DFT results

In$_2$MgN$_2$ (space group R$\bar{3}$m) by DFT-r2SCAN → unit cell volume (hexagonal axes, 15 atoms) 218.4 Å³, volume per atom 14.56 Å³
A15 AuNb$_3$ by DFT-r2SCAN → cell volume V (8 atoms) 141.8 Å³
Nb$_3$ZrC$_4$ (space group Pm$\bar{3}$m) by PET-OMAD-S (machine-learned potential) → volume of the unit cell (8 atoms) 91.16 Å³, volume per atom 11.39 Å³
Sn$_2$Ag$_2$CaBa (space group Imm2) by r2SCAN+SOC → cell volume V 330.6 Å³, number of formula units Z 2